ScHf3N4 (space group Pm-3m)
functional: Eliashberg theory (on r2SCAN's linear response, with PBEsol's spin-orbit correction)
coherence length without defects in r2SCAN, with any correction for spin-orbit coupling: 166 nm
product of λ and the phonons' mean square energy in r2SCAN, with any correction for spin-orbit coupling: 1064 meV²
logarithmic mean energy of the phonons that couple: 28.7 meV